First-principles data

Within r²SCAN, monoclinic ordered Sr0.2Ca0.8O in C2/m is found to have a hole self-trapping energy of 0.26 eV and a depth of the self-trapped hole's level of 1.01 eV.

monoclinic ordered Ge0.75Si0.25O2 in C2/m was studied in r²SCAN, where its hole self-trapping energy equals 0.12 eV and its depth of the self-trapped hole's level equals 0.88 eV.